Calculated properties

Crystal & Symmetry & System & Theory & Result \\
\hline
Al₅CoY & P4/mmm, #123 & +3% [100] uniaxial strain & PBEsol+DMFT & Sommerfeld coefficient γ 4.879 mJ/(mol K²) \\
Ta₃YN₆ & P2₁/m, #11 & - & PBEsol, harmonic, at constant volume & constant-volume heat capacity at 298 K (PBEsol, harmonic approximation) 184 J/(mol K) \\
CuCeKTe₄ & P4/nmm, #129 & - & r2SCAN+rVV10 & distance to the convex hull 0.0 meV/atom; E_coh per atom 3.77 eV/atom; electronic DOS g(EF) 0.33 per eV per atom; band-structure Sommerfeld coefficient γ_band 5.46 mJ/(mol K²); crystal density 6.05 g/cm³ \\
ScNb5C3 & C2/m & - & r²SCAN & distance to the convex hull 72 meV/atom; E_coh per atom 7.08 eV/atom; electronic DOS g(EF) 0.40 per eV per atom; band-structure Sommerfeld coefficient γ_band 8.37 mJ/(mol K²); crystal density 6.92 g/cm³ \\
Co₄RuFeSc₂C₂ & I4/mmm, #139 & - & PBEsol+DMFT & Sommerfeld coefficient γ 41.20 mJ/(mol K²) \\
Ga₂Se₂S & Cc, #9 & - & r²SCAN & Cv (T = 50 K) 38.5 J/(mol K); Cv (T = 100 K) 74.5 J/(mol K); Cv (T = 200 K) 105.5 J/(mol K); Cv (T = 298 K) 115.5 J/(mol K); Cv (T = 600 K) 122.0 J/(mol K); Cv (T = 1000 K) 124.0 J/(mol K) \\
Ge₂O₃F₂ & P-1, #2 & - & r²SCAN & phonon entropy at 50 K 3.5 J/(mol K); phonon entropy at 100 K 18.9 J/(mol K); phonon entropy at 200 K 65.8 J/(mol K); phonon entropy at 298 K 110.6 J/(mol K); phonon entropy at 600 K 212.1 J/(mol K); phonon entropy at 1000 K 296.1 J/(mol K) \\
AgIn₂ (Ag → Au substitution at 1 of 8 Ag sites) & - & - & r²SCAN & volume change on formation from the elements -3.98 %; formation energy -0.0646 eV/atom; reaction energy for formation from competing phases 0.012 eV/atom \\
Al₃ZnPd & Cmce, #64 & - & r²SCAN & distance to the convex hull 110 meV/atom; E_coh per atom 3.57 eV/atom; electronic DOS g(EF) 0.26 per eV per atom; band-structure Sommerfeld coefficient γ_band 3.10 mJ/(mol K²); crystal density 5.27 g/cm³ \\
NiCoTi & I4mm, #107 & at p = 7.5 GPa & PBEsol+DMFT & Sommerfeld coefficient γ 20.937 mJ/(mol K²) \\
Cu6Sn5 with Zn on 4 of 10 Sn sites & - & - & r²SCAN & volume change on formation from the elements -1.12 %; formation energy -0.0137 eV/atom; reaction energy for formation from competing phases 0.054 eV/atom \\
Zr₄O₅N₂ & I4cm, #108 & - & r²SCAN & phonon entropy at 50 K 7 J/(mol K); phonon entropy at 100 K 36 J/(mol K); phonon entropy at 200 K 116 J/(mol K); phonon entropy at 298 K 188 J/(mol K); phonon entropy at 600 K 351 J/(mol K); phonon entropy at 1000 K 484 J/(mol K) \\
TaHf₂C₂ & C2/c, #15 & - & r²SCAN & distance to the convex hull 79 meV/atom; E_coh per atom 8.01 eV/atom; electronic DOS g(EF) 0.32 per eV per atom; band-structure Sommerfeld coefficient γ_band 3.75 mJ/(mol K²); crystal density 13.08 g/cm³; spin-orbit-corrected formation energy per atom -0.828 eV/atom \\
WCoS₂Se₂ & P-3m1, #164 & - & PBEsol+DMFT & Sommerfeld coefficient γ 13.716 mJ/(mol K²) \\
Pt₅Al₃ (Pt → Cu substitution at 2 of 20 Pt sites) & - & - & r²SCAN & volume change on formation from the elements -6.22 %; formation energy -0.9178 eV/atom; reaction energy for formation from competing phases 0.0132 eV/atom \\
ZrTi2AuN & P4/mmm & - & r²SCAN & distance to the convex hull 26 meV/atom; E_coh per atom 5.77 eV/atom; electronic DOS g(EF) 0.46 per eV per atom; band-structure Sommerfeld coefficient γ_band 5.45 mJ/(mol K²); crystal density 8.68 g/cm³; spin-orbit-corrected formation energy per atom -1.137 eV/atom \\